r²SCAN+rVV10 predicts that C₁₅H₉Br₂NO₃ [P1̄, no. 2] has a conduction-band density-of-states effective mass of 6.6 m₀, a conduction band effective density of states N_c at 300 K of 4.3e+20 per cm³, an energy separation between the two lowest conduction bands of 0.10 eV, a hole effective mass m_h* of 8.1 m₀, a hole density-of-states effective mass of 8.6 m₀ and a 300 K effective density of valence-band states N_V of 6.4e+20 per cm³.